crystal & space group & case & theory & Np isomer shift δ (vs. NpAl₂) [mm/s] & e²qQ for Np [mm/s] & EFG tensor eigenvalue Vzz for Np [×10²¹ V/m²] & (Vxx − Vyy)/Vzz at the Np site \\
\hline
RbSr2NpO6 & P21/c & 237Np Mössbauer spectrum & r2SCAN & -83 & 51.14 & 26.1 & 0.85 \\